Simulation summary

At the LDA level, Br (I4/mmm, #139) shows a volume of the conventional unit cell (2 atoms) of 52.84 Å³.
At the LDA level, ordered CdS0.8Se0.2 (R3m, #160) shows a unit-cell volume (hexagonal axes) of 750.2 Å³ and a number of atoms in the cell of 30.